Calculated properties

Crystal & Symmetry & Functional & Remark & Result \\
\hline
copper barium tin selenide & Ama2, #40 & r2SCAN with spin–orbit coupling & The undoped crystal's own electrons and holes change the coefficient by 10 μV/K or more up to 10¹⁹ per cm³ at 900 K, and the second set's often at heavier doping and lower temperature too. Those values, of which some even have their sign reversed, hang on the gap, and on giving electrons and holes the same relaxation time. r2SCAN usually makes a gap too narrow & undoped Seebeck coefficient with scattering by density of states (600 K) -634 μV/K; undoped Seebeck coefficient with scattering by density of states (900 K) -416 μV/K \\
amorphous Ti59Si29Hf12 oxide & - & r2SCAN+rVV10 & a learned potential made the glass & density 4.033 g/cm³; Young's modulus 97.209 GPa; mean coordination of the cations 5.064; mean bond length 1.878 Å; formation energy -3.224 eV/atom \\